Compound & Symmetry & Case & Theory & Remark & Result \\
\hline
LaMgNi4 & F-43m & neutral Ni vacancy, Ni-rich & DFT-r2SCAN & - & unrelaxed formation energy 1.56 eV; change of net moment 0.1 μB \\
Bi16TiSn15O56 & P-1 & - & DFT-r2SCAN & - & net moment 0.0 μB/atom \\
Al2 B1 Ga2 N5 & #44 & - & DD-RSH-CAM & - & calculated band gap 5.0 eV \\
Fe10 Ga5 Sn1 & #71 & - & PET-OMat-S (machine-learned potential) & - & volume 13 Å³/atom \\
Y3ScO6 & R-3 & interstitial H, in the growth that favours it most & r²SCAN with HSE06 band edges & further charges may be stable & formation energy with Fermi level at valence band top (charge +1) -1.87 eV; formation energy with Fermi level at valence band top (charge -1) 5.51 eV \\
Mo2 S3 Te1 & #156 & - & r²SCAN+rVV10 and r²SCAN & signs depend on the cell's orientation & piezoelectric stress coefficient (e15) -0.06 C/m²; piezoelectric stress coefficient (e22) 0.06 C/m²; piezoelectric stress coefficient (e31) -0.03 C/m²; piezoelectric stress coefficient (e33) -0.28 C/m² \\
Al1 In1 P2 & #122 & +3% biaxial strain in the (001) plane & HISS+SOC & - & lowest optical phonon at the zone centre (negative if imaginary) 95.43 cm⁻¹ \\
ZnInAsTe & R3m & In on Zn's site, in the growth that favours it most & r²SCAN+rVV10 with HSE06 band edges & - & formation energy with Fermi level at valence band top (charge +1) -0.57 eV; formation energy with Fermi level at valence band top (charge 0) 0.43 eV \\
Ag1 Ba2 O3 & #71 & lead atom occupying a silver lattice site ($\mathrm{Pb_{Ag}}$), 11.1% Pb & r²SCAN-L & - & density of states within about 0.4 eV of the Fermi level 0.112 states/eV per atom \\
Co$_2$MnSi(110) contact to MnO$_2$(110) & - & - & r²SCAN+rVV10 with HSE06 band edges & this method failed a lab check: a barrier's change between two metals on one substrate & electron barrier 0.200 eV; hole barrier 1.57 eV \\
Cr2Co5Ni & I4/mmm & - & r²SCAN+rVV10 & - & calculated band gap 0.0 eV \\
As1 Cs1 Mg4 Sb2 & #123 & - & r²SCAN+rVV10 shifted to the HSE06 gap & - & refractive index at long wavelengths 2.80; electronic permittivity 7.84; refractive index at 589 nm 3.18; birefringence at long wavelengths 0.017; birefringence at 589 nm 0.096; onset of direct absorption at 1 per μm 1.54 eV \\